DFT results

Formula & Space group & Method & Result \\
\hline
Ga₃As₂Sb & P3m1, #156 & rSCAN & unit cell volume (6 atoms) 149.0 Å³ \\
rock-salt BaSe & Fm-3m & r²SCAN & unit cell volume (8 atoms) 295.3 Å³; volume per atom 36.91 Å³ \\
La3LuSe6 & Pnnm & r2SCAN0 & unit cell volume (40 atoms) 1093 Å³ \\
GaYAlN₃ & C2/m, #12 & GGA-PBEsol & unit cell volume 256.9 Å³; number of atoms in the cell 24 \\
U₂ZrS₅ & Pnma, #62 & r²SCAN & unit cell volume (32 atoms) 678.1 Å³; volume per atom 21.19 Å³ \\
Bi11AsF36 & C2 & r2SCAN0 & unit cell volume (96 atoms) 1238 Å³ \\
Cs2Au2Se3 & C2/c & r2SCAN+rVV10 & unit cell volume 924.6 Å³; number of formula units Z 4 \\
CaRhBi & Pnma, #62 & GGA-PBEsol & unit cell volume 270.1 Å³; number of atoms in the cell 12 \\
Pt₃NiAl₄ & R3, #146 & PET-OMat-S (machine-learned potential) & unit cell volume (hexagonal axes) 342.7 Å³; number of formula units Z 3 \\
SiS2 & P21/c & PBE+D3(BJ) & unit cell volume 268.5 Å³; number of atoms in the cell 12 \\
BaGa3Ge & I4mm & r²SCAN & unit cell volume 226.6 Å³; number of formula units Z 2 \\
Cs₂CaHgCl₆ & Fm3̄m, #225 & r2SCAN+rVV10 & unit cell volume (Z = 4) 1209 Å³; volume per atom 30.23 Å³ \\
rock salt zinc telluride & - & rSCAN & unit cell volume (8 atoms) 187.3 Å³; volume per atom 23.41 Å³ \\
Zr₃Mo₂Co₂Si₂ & P2₁/m, #11 & r²SCAN & unit cell volume (36 atoms) 565.6 Å³ \\
Li7Rh6In3 & R-3m & r²SCAN & unit cell volume (hexagonal axes, Z = 3) 688.3 Å³ \\
Cs₂CrCl₆ & Fm3̄m, #225 & r2SCAN+U & unit cell volume (Z = 4) 1085 Å³; volume per atom 30.15 Å³ \\
GdOF & P63/m & r²SCAN & unit cell volume (Z = 6) 307.1 Å³; volume per atom 17.06 Å³ \\
BaPt₂O₄ & Pnma, #62 & r²SCAN & unit cell volume (28 atoms) 443.5 Å³; volume per atom 15.84 Å³ \\
AlB2-type chromium diboride & - & LDA & unit cell volume 21.51 Å³; number of formula units Z 1 \\
Hg₂Cd₃Se₄Te & Imm2, #44 & r²SCAN & unit cell volume 607.6 Å³; number of formula units Z 2 \\
ZnBeSi2N4 & P21 & HSE06 & unit cell volume 148.8 Å³; number of formula units Z 2 \\
BaSr₃Pd₄Te₄ & C2, #5 & r²SCAN & unit cell volume 668.7 Å³; number of formula units Z 2 \\
BaSrZn₂SiGe & P3m1, #156 & vdW-DF2 & unit cell volume 168.7 Å³; number of formula units Z 1 \\
Y₅As & R3̄m, #166 & HSE06 & unit cell volume (hexagonal axes, 18 atoms) 579.2 Å³ \\
ScGaN2 & P3m1 & SevenNet-l3i5 (machine-learned potential) & unit cell volume 105.8 Å³; number of formula units Z 2 \\
Au₃Al₃SeS₅ & Cm, #8 & GGA-PBEsol & unit cell volume (24 atoms) 470.6 Å³ \\
CrNi₅Zn₄ & P4/mmm, #123 & GGA-PBEsol & unit cell volume (Z = 1) 113.1 Å³; volume per atom 11.31 Å³ \\
WCu₅ & P6̄2m, #189 & HSE06 & unit cell volume (6 atoms) 75.05 Å³ \\
Sc2TaPt3 & Immm & r2SCAN+SOC & unit cell volume (Z = 2) 217.9 Å³ \\
sodium metathioborate & R3̄c, #167 & r2SCAN+rVV10 & unit cell volume (hexagonal axes, Z = 18) 1431 Å³; volume per atom 19.88 Å³ \\
Sc₅Rh₄Cu & P4/mmm, #123 & optPBE-vdW & unit cell volume (Z = 1) 170.2 Å³ \\
thallium iodide & Cmcm, #63 & rev-vdW-DF2 & unit cell volume 311.7 Å³; number of atoms in the cell 8 \\